We ran r2SCAN on Rb3SmP2S8 (space group P21) (remark: signs depend on the cell's orientation) and found that its NLO coefficient d22 is -0.94 pm/V, its NLO coefficient d23 is 0.59 pm/V, its NLO coefficient d14 is -0.55 pm/V and its NLO coefficient d16 is 0.07 pm/V. We ran r2SCAN on V2MoO8 (space group Cm) (remark: signs depend on the cell's orientation) and found that its NLO coefficient d11 is 9.08 pm/V, its NLO coefficient d32 is 8.25 pm/V, its NLO coefficient d31 is 6.22 pm/V, its NLO coefficient d12 is -2.50 pm/V, its NLO coefficient d33 is 0.54 pm/V and its NLO coefficient d13 is -0.22 pm/V. When BaSrAg2S2F2 (space group P4mm) is calculated with r2SCAN (remark: signs depend on the cell's orientation), the NLO coefficient d31 is -1.68 pm/V and the NLO coefficient d33 is -0.17 pm/V. We ran r2SCAN on Li₃AsO₄ (trilithium arsenate) (space group Pmn2₁) (remark: signs depend on the cell's orientation) and found that its NLO coefficient d32 is 0.20 pm/V, its NLO coefficient d33 is 0.19 pm/V and its NLO coefficient d31 is -0.04 pm/V. When Ba₂ScAlO₅ (space group Cm) is calculated with r2SCAN (remark: signs depend on the cell's orientation), the NLO coefficient d12 is -1.58 pm/V, the NLO coefficient d33 is 1.35 pm/V, the NLO coefficient d13 is 1.16 pm/V, the NLO coefficient d32 is -1.02 pm/V, the NLO coefficient d11 is -0.38 pm/V and the NLO coefficient d31 is 0.18 pm/V. We ran r2SCAN on Ca₂YSbO₆ (space group Pc) (remark: signs depend on the cell's orientation) and found that its NLO coefficient d11 is 1.20 pm/V, its NLO coefficient d32 is 1.17 pm/V, its NLO coefficient d31 is -0.88 pm/V, its NLO coefficient d12 is -0.65 pm/V, its NLO coefficient d13 is -0.51 pm/V and its NLO coefficient d33 is 0.07 pm/V. When ZnSiAsP (space group Cc) is calculated with r2SCAN (remark: signs depend on the cell's orientation), the NLO coefficient d31 is -66.3 pm/V, the NLO coefficient d32 is 66.3 pm/V, the NLO coefficient d11 is 12.2 pm/V, the NLO coefficient d13 is -2.49 pm/V, the NLO coefficient d12 is -2.05 pm/V and the NLO coefficient d33 is 0.59 pm/V. When melilite-type Y₂Be₂SiO₇ is calculated with r2SCAN (remark: signs depend on the cell's orientation), the NLO coefficient d14 is 0.46 pm/V. When SrLaMgNbO₆ (space group I4̄) is calculated with r2SCAN (remark: signs depend on the cell's orientation), the NLO coefficient d31 is -3.04 pm/V and the NLO coefficient d14 is 1.17 pm/V. When ZnGa₂GeN₄ (space group I4̄2m) is calculated with r2SCAN (remark: signs depend on the cell's orientation), the NLO coefficient d14 is -5.16 pm/V. When TiIrZnAl (space group F4̄3m) is calculated with r2SCAN (remark: signs depend on the cell's orientation), the NLO coefficient d14 is -176 pm/V. When WOCl₄ (tungsten(VI) oxytetrachloride) (space group I4) is calculated with r2SCAN (remark: signs depend on the cell's orientation), the NLO coefficient d33 is -7.18 pm/V and the NLO coefficient d31 is -6.03 pm/V. When Na2MgSiO4 (space group Pc) is calculated with r2SCAN (remark: signs depend on the cell's orientation), the NLO coefficient d11 is 0.35 pm/V, the NLO coefficient d32 is 0.20 pm/V, the NLO coefficient d31 is -0.17 pm/V, the NLO coefficient d33 is -0.10 pm/V, the NLO coefficient d12 is -0.09 pm/V and the NLO coefficient d13 is -0.06 pm/V. We ran r2SCAN on SrSiTeO₆ (space group P312) (remark: signs depend on the cell's orientation) and found that its NLO coefficient d22 is -2.95 pm/V. We ran r2SCAN on CaLaNS (space group R3m) (remark: signs depend on the cell's orientation) and found that its NLO coefficient d22 is 8.59 pm/V, its NLO coefficient d31 is -6.49 pm/V and its NLO coefficient d33 is -1.41 pm/V. When defect chalcopyrite HgAl2Se4 (space group I-4) is calculated with r2SCAN (remark: signs depend on the cell's orientation), the NLO coefficient d14 is 30.7 pm/V and the NLO coefficient d31 is -7.66 pm/V.